tetragonal SrCuCrAs2 [I-4m2] by DFT (PBEsol) -> theoretical band gap 0.00 eV
tetragonal Li2CdSiSe4 [I-42m] by hybrid DFT (HSE06) -> theoretical band gap 2.89 eV
rhombohedral Y4SeO2 [R-3m] by v2-sregTM -> theoretical band gap 0.00 eV
rhombohedral La4P2Se [R-3m] by r²SCAN+rVV10 -> theoretical band gap 0.00 eV
cubic BaAg4La [F-43m] by HSE12 -> theoretical band gap 0.00 eV
monoclinic Mg2SiGeO6 [C2/m] by WC -> theoretical band gap 3.17 eV
monoclinic TiSnS2Se2 [C2] by r²SCANh -> theoretical band gap 1.50 eV
Lu2Au2In [P4/mbm], (100) surface, 11.6 Å film by HISS -> theoretical band gap 0.00 eV
monoclinic Ho4O4(BO3)Cl [P21/c] by hybrid DFT (HSE06) (remark: 4f levels left out) -> theoretical band gap 6.47 eV
α-Li3Sb by hybrid DFT (HSE06) -> theoretical band gap 0.95 eV [experiment: band gap = 1.0 eV (hexagonal, n-type)]
Li2CuSbS4 [Pc], +2% biaxial strain in the (001) plane, other dimensions held by hybrid DFT (HSE06) -> theoretical band gap 2.06 eV
monoclinic Ba6RhN2Br3 [C2/m] by hybrid DFT (HSE06) -> theoretical band gap 1.84 eV